{"formula": "AlF6LiRb2", "sg": "P-3m1, no. 164", "xc": "SevenNet-l3i5 (machine-learned potential)", "unit cell volume [Å³]": 157.5, "number of atoms in the cell": 10, "volume per atom [Å³]": 15.75}
{"formula": "Sn2S3 (ditin trisulfide)", "sg": "C2/m, no. 12", "xc": "BEEF-vdW", "unit cell volume [Å³]": 254.8, "number of formula units Z": 2}
{"formula": "Be4MoTi", "sg": "P6_3/mmc, no. 194", "xc": "r²SCAN", "unit cell volume (24 atoms) [Å³]": 255.4, "volume per atom [Å³]": 10.64}
{"formula": "Pb2Se3Sn", "sg": "Imm2, no. 44", "xc": "PBEsol", "unit cell volume (12 atoms) [Å³]": 332.4}
{"formula": "CrNi3V4", "sg": "P4/mmm, no. 123", "xc": "PET-OMat-S (machine-learned potential)", "unit cell volume [Å³]": 97.93, "number of atoms in the cell": 8}
{"formula": "CdHg2Se3TeZn", "sg": "Cm, no. 8", "xc": "Stillinger-Weber (force field)", "unit cell volume [Å³]": 448.3, "number of formula units Z": 2}
{"formula": "AgAuIn2", "sg": "Amm2, no. 38", "xc": "r²SCAN", "unit cell volume (8 atoms) [Å³]": 168.8, "volume per atom [Å³]": 21.10}
{"formula": "As2Ba2NiO8", "sg": "C2/m, no. 12", "xc": "PBE+U", "unit cell volume [Å³]": 465.9, "number of atoms in the cell": 26, "volume per atom [Å³]": 17.92}
{"formula": "AlB2-type yttrium diboride", "xc": "LAK", "unit cell volume [Å³]": 36.93, "number of formula units Z": 1, "volume per atom [Å³]": 12.31}
{"formula": "Ba3Br2O4Te", "sg": "Amm2, no. 38", "xc": "r²SCAN", "unit cell volume [Å³]": 486.6, "number of formula units Z": 2}
{"formula": "GeTe4Zn2", "sg": "I-4, no. 82", "xc": "r²SCAN", "unit cell volume [Å³]": 424.3, "number of atoms in the cell": 14}
{"formula": "Co2EuFe2Ge2", "sg": "Pnnm, no. 58", "xc": "PBE+U", "unit cell volume (Z = 2) [Å³]": 212.5}
{"formula": "B7P2N3Sb2", "sg": "R3m", "xc": "GFN1-xTB (tight binding)", "unit cell volume (hexagonal axes) [Å³]": 457.7, "number of formula units Z": 3}
{"formula": "RhW", "sg": "Pmma, no. 51", "xc": "PBEsol+SOC", "unit cell volume (4 atoms) [Å³]": 57.76}
{"formula": "RuBr4", "sg": "Cmmm", "xc": "r²SCAN+rVV10", "unit cell volume (10 atoms) [Å³]": 273.5}
{"formula": "FeInRh2", "sg": "Fm-3m, no. 225", "xc": "PBEsol", "unit cell volume (Z = 4) [Å³]": 234.3}